Simulation summary

Crystal	Symmetry	Theory	Remark	Net moment per formula unit [μB]
Ca2TiRuO6	I4/m	PBE+rVV10L	another spin order may be lower	2.00
FeMnO₆P₂	R3	PBE	another spin order may be lower	1.0
calcium scandium germanate garnet	-	r2SCAN	-	0.00
CaN₄WZr	Pnma	r2SCAN	-	0.00
Pd6BeTl2	Fm-3m	r2SCAN	-	0.00
Hg₂InLiTe₄	I4̄2m	r²SCAN+rVV10	-	0.00
ZrTiCo2	Fm-3m	BEEF-vdW	-	1.87
Ba₂CrFeO₈	P2₁/m	r2SCAN	-	0.00